Crystal  Symmetry  Method  Result
Ti3NbC  C2/m  r²SCAN  unit cell volume 298.4 Å³; number of formula units Z 4
tetragonal TiMoPd  P4/nmm, tetragonal  r²SCAN+SOC  unit cell volume (6 atoms) 92.78 Å³
ScIr5  Cmmm  r²SCAN  unit cell volume 177.7 Å³; number of formula units Z 2
tetragonal Nb5Pd4Au  P4/mmm, tetragonal  r²SCAN  unit cell volume 163.3 Å³; number of atoms in the cell 10; volume per atom 16.33 Å³
monoclinic Ti5SnC6  C2/m, monoclinic  GFN1-xTB (tight binding)  unit cell volume (24 atoms) 228.7 Å³
hexagonal Hf4O2AsTe  P-6m2, hexagonal  optB88-vdW  unit cell volume 133.1 Å³; number of formula units Z 1
rhombohedral NaAlS2  R-3m, rhombohedral  B1WC  unit cell volume (hexagonal axes, 12 atoms) 251.8 Å³
cubic Pt7Au  Fm-3m, cubic  PET-OMAD-S (machine-learned potential)  unit cell volume (32 atoms) 487.1 Å³
TiNiAs  F-43m  r²SCAN  unit cell volume 178.3 Å³; number of formula units Z 4
triclinic Sc2WTe5  P1, triclinic  r²SCAN+rVV10  unit cell volume 1827 Å³; number of formula units Z 8; volume per atom 28.54 Å³
CsGaO2  C2/c  r²SCAN  unit cell volume 345.3 Å³; number of formula units Z 4
Cs3SbBr6  Fm-3m  PET-OMat-S (machine-learned potential)  unit cell volume (Z = 4) 1938 Å³